Calculated properties

| Formula | Space group | Theory | Remark | Result |
|---|---|---|---|---|
| AlCo3 | Pm-3m | r2SCAN | - | cell volume V (Z = 1) 46.04 Å³; volume per atom 11.51 Å³ |
| Al₂PCl | R3̄m | PET-OMat-S (machine-learned potential) | - | cell volume V (hexagonal axes, Z = 3) 237.1 Å³; volume per atom 19.76 Å³ |
| Ca₃AsN | Pm3̄m | r2SCAN | - | cell volume V 106.4 Å³; number of formula units Z 1 |
| CuCd₂AlTe₄ | Pmn2₁ | r2SCAN+rVV10 | - | cell volume V (16 atoms) 490.2 Å³; volume per atom 30.64 Å³ |
| EuBO₃ | R3̄c | r2SCAN | - | cell volume V (hexagonal axes) 379.8 Å³; number of formula units Z 6 |
| NaCaBrCl₄ | Pnma | HSEsol | - | cell volume V 834.1 Å³; number of formula units Z 4 |
| VFeSb | P6₃/mmc | r2SCAN | doubtful | cell volume V 90.00 Å³; number of atoms in the cell 6 |
| MoP | P6₃/mmc | PBEsol | - | cell volume V (4 atoms) 56.52 Å³ |
| EuIrGe₃ | I4mm | r2SCAN+rVV10 | - | cell volume V 194.5 Å³; number of atoms in the cell 10; volume per atom 19.45 Å³ |
| Rb₂Na₂Pb₄Sb₃As | Cm | PBEsol | - | cell volume V 830.7 Å³; number of formula units Z 2 |
| CsAuZrF₆ | C2 | BEEF-vdW | doubtful: it relaxed to a cell whose proportions differ from the given one's by over 8% | cell volume V (Z = 2) 419.9 Å³ |
| TlCuAsCl₆ | C2 | r2SCAN+rVV10 | - | cell volume V 473.4 Å³; number of atoms in the cell 18 |
| Ba₄ScSbTa₂O₁₂ | P4/mmm | MACE-MPA-0 (machine-learned potential) | - | cell volume V (Z = 1) 299.8 Å³ |
| K₂MnCl₆ | Fm3̄m | HSE06 | - | cell volume V (Z = 4) 954.6 Å³ |
| KRb₂BiF₆ | R3 | r2SCAN | - | cell volume V (hexagonal axes) 648.8 Å³; number of atoms in the cell 30 |
| Mg5Se4Te | I4/m | PBEsol | - | cell volume V 426.8 Å³; number of formula units Z 2 |
| InP | - | GFN1-xTB (tight binding) | - | cell volume V (8 atoms) 213.3 Å³; volume per atom 26.66 Å³ |
| Ni₂CuTe₄S₂ | Cm | rVV10 | - | cell volume V (Z = 2) 385.2 Å³; volume per atom 21.40 Å³ |
| MgRu₂Zn | I4/mmm | r2SCAN | - | cell volume V 117.9 Å³; number of formula units Z 2 |
| TbMo₂Fe₁₀ | Immm | PBEsol | - | cell volume V 327.3 Å³; number of formula units Z 2 |
| CoNbTe₂ | Cmce | r2SCAN | - | cell volume V 763.8 Å³; number of atoms in the cell 32 |
| KNaTeBr₆ | P312 | PET-OMat-S (machine-learned potential) | - | cell volume V (Z = 1) 350.7 Å³ |
| CuFeSeTe | Pmm2 | rev-vdW-DF2 | - | cell volume V 86.10 Å³; number of atoms in the cell 4 |
| Ca₃MnCl₈ | R3̄m | r2SCAN+U+rVV10 | - | cell volume V (hexagonal axes, Z = 3) 945.4 Å³; volume per atom 26.26 Å³ |
| TiPd₃Al₂ | P4/mmm | r2SCAN | - | cell volume V 88.08 Å³; number of formula units Z 1; volume per atom 14.68 Å³ |
| Cu₂SnSeTe₂ | Cmc2₁ | PBEsol | - | cell volume V (Z = 4) 629.3 Å³; volume per atom 26.22 Å³ |
| B4SbP3 | P-43m | PET-OMAD-S+D3(BJ) (machine-learned potential) | - | cell volume V (8 atoms) 100.9 Å³; volume per atom 12.61 Å³ |
| CuInS2 | P3m1 | HSEsol | - | cell volume V 75.13 Å³; number of atoms in the cell 4 |
| LiSbSCl₂ | Cmcm | r2SCAN+rVV10 | - | cell volume V (Z = 4) 435.0 Å³; volume per atom 21.75 Å³ |
| NbOsBi | F4̄3m | PET-OMat-S (machine-learned potential) | - | cell volume V 257.7 Å³; number of atoms in the cell 12 |
| LuScH₂O₂Se₂ | Pm | HSE06 | - | cell volume V (Z = 1) 121.9 Å³ |
| Ba₂Ta₂O₇ | Cmcm | r2SCANh | - | cell volume V 647.7 Å³; number of atoms in the cell 44; volume per atom 14.72 Å³ |